Calculated properties

At the r2SCAN level, Zr6Si2P in P-62m, No. 189 shows a bulk resistivity times mean free path along the axis where the product is largest of 70.5 ×10⁻¹⁶ Ω m².

According to r2SCAN, amorphous Co87Zr13 (remark: a learned potential made the glass; some cells are partly ordered) has a harmonic phonon specific heat at 500 K of 0.385 kJ/(kg K) and a harmonic phonon specific heat at 600 K of 0.388 kJ/(kg K).

According to r2SCAN, SrLaNi4Si2 in P-6m2 has a formation energy per atom of -0.57 eV per atom.

At the r2SCAN level, La3NiZn in C2/m, No. 12 shows a free-carrier plasma frequency of 2.04 eV, a Fermi velocity vF (rms) of 2.32 ×10⁵ m/s, a product of electrical resistivity ρ and carrier mean free path λ of 29.6 ×10⁻¹⁶ Ω m², a plasma frequency along the direction where it is lowest of 1.81 eV, a Drude plasma energy (maximum over directions) of 2.28 eV and a ρ × λ (best axis) of 25.0 ×10⁻¹⁶ Ω m².

According to r2SCAN, La2Zn5Sn in Cmcm, No. 63 has a L* value of 79, a CIELAB a* (+ red, − green) of -1, a yellowness (b*) of 0.00 and a metric chroma C*ab of 1.

At the r2SCAN level, Ca3Pd2Sn4 in C2/m, No. 12 shows a main component Vzz of the EFG tensor at Pd of 4.61 ×10²¹ V/m², an asymmetry parameter η of the Pd EFG tensor of 0.00, a Pd NQCC (absolute value) of 73.5 MHz and a highest nuclear quadrupole resonance frequency of palladium of 22.0 MHz.

At the r2SCAN+rVV10 level, a palladium(111) coating on lanthanum oxyorthosilicate (−101) (remark: this method failed a lab check: a work of adhesion's change between two substrates) shows an interfacial work of separation of 1.17 J/m^2, an interfacial work of adhesion (bounded above by 2γ of the metal) of 1.17 J/m^2 and a wetting angle θ of 112 deg.

At the Boltzmann equation in r2SCAN level, Cu2HgSiTe4 in Pmn2_1, No. 31 shows a r2SCAN BTE coherent share of κ_lat at 300 K of 3.99 %, a κL,max/κL,min at 300 K (r2SCAN, BTE) of 1.39, a κ_lat along the lowest-conductivity axis (T = 300 K, BTE, r²SCAN) of 1.77 W/m·K, an average phonon broadening relative to mode frequency at 300 K from the BTE with the r2SCAN functional of 2.26 % and a mean κ_lat at T = 300 K obtained by solving the phonon Boltzmann equation with r2SCAN force constants of 2.17 W/m·K.

At the r2SCAN level, Ba5Sn2O9 in C2/m shows a mean atomic volume of 17.1 Å³/atom.

At the r2SCAN level, PuO(AsO4) in C2/c, No. 15 shows an incompressibility of 42 GPa.

At the r2SCAN+rVV10 with HSE06 band edges level, Ga2AsP(100) (P-4m2) [zincblende (110)]/KYS2(10-14) (R-3m) shows a VBO (film relative to the substrate) of 1.37 eV and a CBO (film relative to the substrate) of -0.118 eV.

At the HSE06 + spin-orbit coupling level, BiPdSbO6 in P312, No. 149 shows an undoped thermopower S at 900 K with relaxation time inversely proportional to the DOS of -642 μV/K.